Simulation summary

Ag₃Au₄ (Immm, no. 71)
functional: the Boltzmann equation for a metal (r2SCAN, scaled by Ziman's formula, with PBEsol's spin-orbit correction)
phonon-limited resistivity at 77 K by Ziman's formula in r2SCAN, with any correction for spin-orbit coupling: 0.78 μΩ cm

Ca2Zn2Sn (Immm)
functional: r²SCAN
states at the Fermi level per eV per atom of its element (Ca 3d): 0.43
states at the Fermi level per eV per atom of its element (Zn 3d): 0.006
states at the Fermi level per eV per atom of its element (Sn 5s): 0.022
states at the Fermi level per eV per atom of its element (Sn 5p): 0.25

SrNi₂Ga₂ (I4/mmm, no. 139)
functional: r²SCAN
theoretical band gap: 0.00 eV

YZrPd4Al2 (P-6m2)
functional: r²SCAN
wavelength (dip in reflectance): 580 nm
reflectance (dip in reflectance): 36 %